{"compound": "I-42d CuInTe2(110) on I4/mmm SrO2(001)", "method": "r²SCAN+rVV10", "work of separation [J m⁻²]": 0.274, "shortest distance across the interface [angstrom]": 2.21, "interface dipole potential [eV]": 0.998}